rock-salt magnesium oxide, complex of a Na dopant on a Mg site and H at an interstitial site by PBE0 => E(0/2-) - E_VBM 5.79 eV
CdZnGa4O8 (R3m) by PET-MAD-S 1.6 (machine-learned potential) (remark: without LO-TO splitting) => highest-frequency Γ mode without LO–TO splitting 768 cm-1
beta-gallium oxide (C2/m), complex of a C dopant on an O site and a Ti dopant on a Ga site by PBE0 (remark: C_O–Ti_Ga(+6) has rearranged away from the named sites; C_O–Ti_Ga(+6) may not be converged; the host may rearrange around C_O–Ti_Ga(+5); C_O–Ti_Ga(+5) may not be converged; the host may rearrange around C_O–Ti_Ga(+6)) => E(6+/5+) - E_VBM 1.25 eV
ordered CdS0.6Te0.4 (Imm2) by r2SCAN => ΔHf -0.69 eV/atom
TiVC (I4_1md) by r2SCAN-L => DOS near EF (about ±0.4 eV) 0.705 states/eV per atom
P-4m2 InGaP2(100) [zincblende (110)] deposited on F-43m CuBr(110) by r2SCAN+rVV10 with HSE06 band edges (remark: not checked against measurements) => valence band step from CuBr to InGaP2 0.26 eV, conduction band step from CuBr to InGaP2 -0.15 eV
Ba2YAg5Se6 (C2/m) by r2SCAN+rVV10 => phonon free energy at 50 K 18 meV atom⁻¹, phonon free energy at 100 K 11 meV atom⁻¹, phonon free energy at 200 K -18 meV atom⁻¹, phonon free energy at 298 K -60 meV atom⁻¹, phonon free energy at 600 K -230 meV atom⁻¹, phonon free energy at 1000 K -516 meV atom⁻¹
V2Cr4Al3C3 (C2/c) by r2SCAN => electric field gradient (EFG) Vzz at vanadium nuclei 0.30 ×10²¹ V/m², asymmetry parameter η of the V EFG tensor 0.55, magnitude of CQ(V) 0.376 MHz, highest V NQR frequency 0.078 MHz
Na2PbNpF8 (Pmmm) by r2SCAN => ΔHf -3.32 eV/atom
BiScO3–SrHf0.5Sn0.5O3 heterointerface on a (001) Ba0.5Pb0.5SnO3 substrate by a dielectric-dependent hybrid+SOC (remark: this method failed a lab check: barrier for electrons) => conduction band step from BiScO3 to SrHf0.5Sn0.5O3 1.906 eV
ordered Ta0.5Nb0.5O2 (P2/c) by r2SCAN => real part ε1 of the complex permittivity for 633 nm light 2.6, dielectric loss factor ε″ at 633 nm wavelength 8.0
Nb2Se9 (C2/c) by r2SCAN+rVV10 shifted to the HSE06 gap => calculated energy difference ΔE (absorption onset minus band gap) 0.09 eV, direct optical absorption onset E_onset at 10 μm⁻¹ 2.22 eV, 589 nm absorption coefficient due to k-conserving transitions 6.9 per μm, ideal solar cell efficiency η (thickness L = 0.5 μm, direct absorption) 29.1 %
BaAgSn3 (I4mm) by r2SCAN => calculated SOC-corrected band gap 0.00 eV
tetragonal sodium thiophosphate by SCAN => ΔHf -1.07 eV/atom
Ti2CoPt2CuAl2 (P-4m2) by r2SCAN => electric field gradient (EFG) Vzz at aluminum nuclei 0.39 ×10²¹ V/m², asymmetry parameter η of the Al EFG tensor 0.40, magnitude of CQ(Al) 1.39 MHz, highest Al NQR frequency 0.404 MHz
HfZr3Mo4Si4 (Pm) by AM05 (remark: doubtful: it includes the strain energy of another functional's geometry) => ΔHf -0.79 eV/atom
V5RhZn2 (P-4m2) by HISS => calculated band gap 0.00 eV
wurtzite gallium nitride, Ti at an interstitial site by HSE06 => zero-phonon line for hole capture in charge state +2 1.79 eV, average phonon energy for hole capture in charge state +2 67 meV, photoluminescence peak energy for radiative recombination of a valence-band hole with the defect in charge state +2 1.11 eV, emission linewidth at 300 K for hole capture by the +2 charge state 0.54 eV
Mg2Rh2Ga (P4/mbm) by r2SCAN => N(EF) 0.24 per eV per atom
Bi6MgNb3O18 (P1) by r2SCAN => average net Bader charge per Bi atom 2.01 e, average net Bader charge per Mg atom 1.77 e, average net Bader charge per Nb atom 2.82 e, average net Bader charge per O atom -1.24 e
Ca3PuO6 (R-3) by r2SCAN shifted to the HSE06 gap => ordinary refractive index at 589 nm 2.00, c-axis refractive index at 589 nm 1.96
Ca2(Se2O5)(SeO3) (P-1), La dopant on a Ca site, Wyckoff position 2i (0.26, 0.54, 0.65) by r2SCAN with HSE06 band edges => zero-phonon line for hole capture in charge state -1 2.97 eV, dFC (hole capture, initial charge state -1) 1.03 eV, average phonon energy for hole capture in charge state -1 57 meV, classical hole capture barrier (q = -1) 0.90 eV, photoluminescence peak energy for radiative recombination of a valence-band hole with the defect in charge state -1 1.93 eV, emission linewidth at 300 K for hole capture by the -1 charge state 0.64 eV
RbGeP (Cm) by r2SCAN+rVV10 => ΔE_hull 112 meV atom⁻¹, cohesive energy 3.11 eV/atom, density 2.79 g/cm³
Rb3NbF7 (Cm) by r2SCAN => density-of-states mass of conduction electrons 23 m₀, NC (300 K) 2.7e+21 per cm³, spacing of the two lowest conduction bands in the spin channel of the CBM 1.11 eV, energy offset to the CBM of the other spin channel 0.58 eV, effective hole mass for density of states calculations 19 m₀, NV (300 K) 2e+21 per cm³
Li2MgVF6 (R3) by r2SCAN+U => ΔE_hull 20 meV atom⁻¹, density 3.25 g/cm³
Mg2InVO6 (R3) by r2SCAN => incompressibility 154 GPa
Mo2MnAlGe5 (C2) by PBEsol => magnetic moment per atom 0.00 μB per atom
Ta2CrMn2Co (C2/m) by vdW-DF2 => ΔHf -0.20 eV/atom
NaEuTi2O6 (Pmn2_1) by r2SCAN => Ti–O nearest-neighbor distance 1.89 angstrom, Eu–O nearest-neighbor distance 2.33 angstrom, Na–O nearest-neighbor distance 2.34 angstrom
Zr3Cu (Imm2) by r2SCAN => real part ε1 of the complex permittivity for 633 nm light -3.4, dielectric loss factor ε″ at 633 nm wavelength 22
Rb2SnAs2 (Ibam) by r2SCAN+rVV10 => electric field gradient (EFG) Vzz at rubidium nuclei 4.49 ×10²¹ V/m², asymmetry parameter η of the Rb EFG tensor 0.74, magnitude of CQ(Rb) 14.5 MHz, highest Rb NQR frequency 7.88 MHz, electric field gradient (EFG) Vzz at tin nuclei -0.51 ×10²¹ V/m², asymmetry parameter η of the Sn EFG tensor 0.56
RbCmW2O8 (C2/c) by r2SCAN => W–O nearest-neighbor distance 1.78 angstrom, closest curium–oxygen separation 2.36 angstrom, Rb–O nearest-neighbor distance 2.91 angstrom